La2Rh4ZnAs3 (space group No. 115); r²SCAN; unscreened plasma energy of free electrons: 3.04 eV; least unscreened plasma energy over polarisations: 1.88 eV; lowest plasmon: 13.92 eV; sunlight absorbed by an opaque piece: 48 %; daylight through a 10 nm film: 28 %; width of hyperbolic range: 0.00 eV
AgFeSi2O6 (space group No. 15); r2SCAN+U; energy above hull: 32 meV/atom; density: 4.72 g/cm³
ordered MgIn0.2Ga0.8 (space group No. 123); r²SCAN; states at the Fermi level per eV per atom of its element (In 5s): 0.10; states at the Fermi level per eV per atom of its element (In 5p): 0.42; states at the Fermi level per eV per atom of its element (Ga 4s): 0.11; states at the Fermi level per eV per atom of its element (Ga 4p): 0.43
La2Au4ZnBi (space group P-3m1); r²SCAN; quadrupole coupling size (Zn): 28.2 MHz; highest NQR line (Zn): 8.47 MHz; field gradient Vzz (Bi): -26.4 ×10²¹ V/m²; field gradient's asymmetry (Bi): 0.00; quadrupole coupling size (Bi): 270 MHz; highest NQR line (Bi): 45.0 MHz
AgHg2BS4 (space group No. 31); r²SCAN; field gradient Vzz (Ag): 4.13 ×10²¹ V/m²; field gradient's asymmetry (Ag): 0.33; field gradient's asymmetry (B): 0.96
K3MnH5 (space group No. 140); r²SCAN; vibrational free energy (50 K): 83 meV/atom; vibrational free energy (100 K): 80 meV/atom; vibrational free energy (200 K): 66 meV/atom; vibrational free energy (298 K): 44 meV/atom; vibrational free energy (600 K): -55 meV/atom; vibrational free energy (1000 K): -238 meV/atom
Rb2CuAgZn2Se4 (space group No. 12); HISS; calculated band gap: 3.08 eV
BaSn2O3 (space group No. 74), p-type conduction; HSE06 + spin-orbit coupling; highest power factor over relaxation time (300 K): 8.1 ×10¹⁰ W/(m K² s); highest power factor over relaxation time (600 K): 20 ×10¹⁰ W/(m K² s); highest power factor over relaxation time (900 K): 32 ×10¹⁰ W/(m K² s)